TlZn3GaO6 (R3m); r2SCAN; unit cell volume (hexagonal axes) 400.0 Å³; number of atoms in the cell 33; volume per atom 12.12 Å³
TlNO2 (P3_121); PBEsol; unit cell volume (Z = 3) 190.5 Å³
Ti2ZnO (Cmcm); SevenNet-l3i5 (machine-learned potential); unit cell volume 209.2 Å³; number of formula units Z 4
Li2PbBr4 (C2/m); PET-MAD-S 1.6 (machine-learned potential); unit cell volume 427.0 Å³; number of formula units Z 2